Computed values

Task: estimate the HSEsol result for Mg5O4Te (space group C2).
Answer: unit-cell volume (20 atoms) 352.0 Å³ and volume per atom 17.60 Å³

Task: estimate the r2SCAN result for CuMg₂AsS (space group P3m1, No. 156).
Answer: unit-cell volume 104.9 Å³, number of atoms in the cell 5 and volume per atom 20.99 Å³

Task: estimate the HSE06 result for Cs2HgF4 (space group I4/mmm).
Answer: unit-cell volume (Z = 2) 320.0 Å³

Task: estimate the r²SCAN+rVV10 result for La8SiSb5 (space group I-4).
Answer: unit-cell volume (Z = 2) 888.7 Å³

Q: What does PET-OMAD-S (machine-learned potential) give for In₂PSb (space group C2/m, No. 12)?
A: The unit-cell volume is 190.6 Å³ and the number of formula units Z is 2.

Task: estimate the r2SCAN result for GaLi₃As₂ (space group Ibam, No. 72).
Answer: unit-cell volume 432.0 Å³ and number of formula units Z 4

Q: What does PBEsol give for lanthanum indate (space group Imma, No. 74)?
A: The unit-cell volume (20 atoms) is 280.3 Å³.

Task: estimate the PET-OMAD-S+D3(BJ) (machine-learned potential) result for Zr₃HfO₈ (space group Amm2, No. 38).
Answer: unit-cell volume 259.5 Å³ and number of formula units Z 2

Q: What does r2SCAN give for rock salt magnesium sulfide?
A: The unit-cell volume (8 atoms) is 140.2 Å³.

Task: estimate the r²SCAN+rVV10 result for In₈Se₁₂S₃ (space group C2/c, No. 15).
Answer: unit-cell volume 2507 Å³ and number of atoms in the cell 92

Task: estimate the PBE result for Nb₂Ta₃B₆ (space group Amm2, No. 38).
Answer: unit-cell volume (Z = 2) 237.6 Å³

Task: estimate the PET-OMat-S (machine-learned potential) result for Hg₄CuAs₃ (space group P6̄m2, No. 187).
Answer: unit-cell volume (Z = 1) 192.2 Å³

Task: estimate the r²SCAN+rVV10 result for C₁₄H₁₆FeN₂O₆ (space group P2₁/c, No. 14).
Answer: unit-cell volume 695.8 Å³ and number of formula units Z 2

Q: What does r²SCAN+rVV10 give for Ca2P2Se6 (space group P21/c)?
A: The unit-cell volume (Z = 2) is 494.4 Å³.

Task: estimate the r²SCAN+rVV10 result for Ba3(PO4)2 (space group R-3m).
Answer: unit-cell volume (hexagonal axes) 564.7 Å³ and number of formula units Z 3

Task: estimate the r2SCAN result for Ba3GaN3 (space group P63/m).
Answer: unit-cell volume (14 atoms) 320.5 Å³

Q: What does PBEsol give for Pt₅Mg₂P₂ (space group P4/mmm, No. 123)?
A: The unit-cell volume (9 atoms) is 137.1 Å³.

Q: What does r2SCAN give for Np₂AcO₈ (space group C2/m, No. 12)?
A: The unit-cell volume (22 atoms) is 353.8 Å³.

Q: What does r²SCAN+rVV10 give for ThI2Cl2 (space group C2/m)?
A: The unit-cell volume (20 atoms) is 756.4 Å³ and the volume per atom is 37.82 Å³.

Task: estimate the r2SCAN result for Al₂Lu₃B₃O₁₂ (space group Ia3̄d, No. 230).
Answer: unit-cell volume (160 atoms) 1438 Å³

Q: What does PBEsol give for AlCuZr (space group P6̄2m, No. 189)?
A: The unit-cell volume is 145.7 Å³ and the number of formula units Z is 3.

Q: What does SevenNet-l3i5 (machine-learned potential) give for ordered Mg₀.₅Hg₀.₅Se (space group P3m1, No. 156)?
A: The unit-cell volume is 115.9 Å³, the number of atoms in the cell is 4 and the volume per atom is 28.99 Å³.

Q: What does LDA give for SrPb2Te3 (space group P-3m1)?
A: The unit-cell volume is 201.9 Å³ and the number of atoms in the cell is 6.

Task: estimate the PET-OMAD-S (machine-learned potential) result for MgSrNI (space group P6₃mc, No. 186).
Answer: unit-cell volume (Z = 2) 170.1 Å³

Q: What does r²SCAN+D3(BJ) give for Ag₂BaSiS₄ (space group I4̄2m, No. 121)?
A: The unit-cell volume (Z = 2) is 360.4 Å³.

Q: What does SevenNet-l3i5 (machine-learned potential) give for Ti₂HfSrBa₂O₉ (space group P3m1, No. 156)?
A: The unit-cell volume (15 atoms) is 202.0 Å³.

Q: What does PBEsol give for AlCo₂FeC (space group P4/mmm, No. 123)?
A: The unit-cell volume is 49.97 Å³, the number of atoms in the cell is 5 and the volume per atom is 9.993 Å³.

Task: estimate the optB88-vdW result for NbSSe (space group R3m, No. 160).
Answer: unit-cell volume (hexagonal axes) 193.7 Å³, number of formula units Z 3 and volume per atom 21.52 Å³

Task: estimate the r²SCAN+rVV10 result for copper(II) iodide (space group P4₂/nmc, No. 137).
Answer: unit-cell volume (6 atoms) 191.3 Å³

Q: What does PET-OMAD-S (machine-learned potential) give for cubic strontium stannate?
A: The unit-cell volume is 66.87 Å³ and the number of atoms in the cell is 5.

Q: What does PBE give for HgPbSTe (space group R3m, No. 160)?
A: The unit-cell volume (hexagonal axes) is 434.9 Å³ and the number of atoms in the cell is 12.

Q: What does r2SCAN give for NaBeSb (space group P63/mmc)?
A: The unit-cell volume (6 atoms) is 138.8 Å³.